DFT results

SnVSeTe₃ [P3m1, #156] was studied in rev-vdW-DF2, where its unit cell volume equals 163.3 Å³ and its number of formula units Z equals 1. Hf₃Te₅Se [R3, #146] was studied in optB88-vdW, where its unit cell volume (hexagonal axes, Z = 3) equals 835.1 Å³. Ti₂V₃Si₄ [P2₁/c, #14] was studied in SevenNet-0 (machine-learned potential), where its unit cell volume (18 atoms) equals 248.8 Å³. Within optPBE-vdW, ScTaBi [I4/mmm, #139] is found to have a unit cell volume (Z = 4) of 270.8 Å³. Cu₂ZnGeTe₄ [Ama2, #40] was studied in GGA-PBEsol, where its unit cell volume (Z = 4) equals 849.4 Å³. Within optB86b-vdW, LiCl [P4/nmm, #129] is found to have a unit cell volume of 76.08 Å³ and a number of atoms in the cell of 4. Within r2SCAN+D3(BJ), In₃GaSe₄ [P3m1, #156] is found to have a unit cell volume of 226.1 Å³, a number of formula units Z of 1 and a volume per atom of 28.26 Å³. Within r²SCAN, Pd2PtCu4 [P-1] is found to have a unit cell volume (Z = 2) of 182.6 Å³.